formula & symmetry & system & functional & remark & result \\
\hline
AgCuCdSiS4 & I-4 & interstitial H & HSE06 & - & transition level above valence band (+1/-1) 1.46 eV; transition level below conduction band (+1/-1) 0.65 eV \\
orthorhombic bismuth tantalate & Pnc2 & - & r2SCAN & - & elastic constant (C44) 28.6 GPa; elastic constant (C55) 15.8 GPa; elastic constant (C66) 82.5 GPa \\
LaLuS3 & Pnma & - & r2SCAN+rVV10 & - & density 5.67 g/cm³; energy above competing phases 9 meV/atom; cohesive energy 6.07 eV/atom \\
tetragonal Zr4HfN5 & I4/m & zinc at an interstitial site (Zn_{i}) & r2SCAN & with one N atom pushed out of its site, with the framework broken & binding energy of one added Zn atom -7.52 eV \\
Si with an amorphous Si0.8Sc0.2O1.9 overlayer & - & - & r2SCAN with hybrid band edges & a learned potential made the glass; this method failed its lab check & electron barrier 2.913 eV; hole barrier 5.023 eV \\
HfTi4MoSi4 & P4/m & +1.2% uniaxial strain along [110] & MACE-MPA-0 (machine-learned potential) & - & volume 15.5 Å³ per atom \\
Cs2BaCaBr6 & Pmmn & - & r2SCAN+rVV10 & - & electrons per atom (filled shells, Cs 5p) 6.0; band centre from the valence band top (filled shells, Cs 5p) -6.72 eV; electrons per atom (filled shells, Ba 5p) 6.0; band centre from the valence band top (filled shells, Ba 5p) -10.83 eV; electrons per atom (filled shells, Br 4p) 5.8; band centre from the valence band top (filled shells, Br 4p) -0.87 eV \\
hexagonal Zn9Pd2Ca & P6/mmm & - & r2SCAN & - & reflectance (450 nm) 55 %; reflectance (550 nm) 65 %; reflectance (633 nm) 69 %; reflectance (650 nm) 71 % \\
rhombohedral disodium chromate & R-3 & +0.5% (0001) biaxial strain & r2SCAN & - & strain normal to the (0001) plane -0.295 % \\
tetragonal BiCa2Ba2SbN & I4mm & - & r2SCAN+rVV10 & - & resistivity times mean free path along worst axis 43.8 ×10⁻¹⁶ Ω m² \\
monoclinic Ga3AlTeSeS2 & Cm & - & r2SCAN+D3(BJ) & - & median energy of the optical transitions 5.306 eV; energy of mixing from Ga4TeSeS2 and Al4TeSeS2 in the Cm structure -28.44 meV/atom \\
trigonal CaRb3Ge2Cl9 & P-3m1 & - & r2SCAN with spin–orbit coupling & - & r2SCAN gap with the coupling 2.72 eV \\